## R32 Ni3Se2(10-11) on P4/nmm AgLaOS(001), fit 4
r²SCAN+rVV10 results
minimum distance across the interface d_min: 2.55 angstrom

## trigonal AlPO₄ (10-10)/trigonal SiO₂ (10-10) stack
r²SCAN+rVV10 results
minimum distance across the interface d_min: 1.67 angstrom

## body-centered tetragonal In (110)/orthorhombic AlTaO₄ (010) stack
r²SCAN+rVV10 results
minimum distance across the interface d_min: 2.58 angstrom
interfacial dipole: 0.14 eV

## cubic RuAl (110)/hexagonal SrP (10-10) stack
r²SCAN+rVV10 results
minimum distance across the interface d_min: 2.36 angstrom
interfacial dipole: 2.34 eV